Computed values

monoclinic Fe3O4F2 in C2/m, monoclinic by r2SCAN+U → elastic constant C44 63.6 GPa, elastic constant C55 90.4 GPa, elastic constant C66 52.9 GPa, elastic constant C15 25.0 GPa, elastic constant C25 46.5 GPa, elastic constant C35 24.8 GPa
tetragonal Fe6ScAlN in P4/mmm, tetragonal, superlattice with a 2 + 2 repeat by MACE-MPA-0 (machine-learned potential) → heat of formation -0.18 eV per atom
W5Mo7 in C2/m, (100) surface, 20.0 Å film by r2SCAN → surface energy σ 3.26 J/m2
orthorhombic BaLaPdSe3 in Cmcm, orthorhombic by r2SCAN+rVV10 → mean Bader charge on barium atoms 1.44 e, mean Bader charge on lanthanum atoms 1.79 e, mean Bader charge on palladium atoms -0.11 e, mean Bader charge on selenium atoms -1.04 e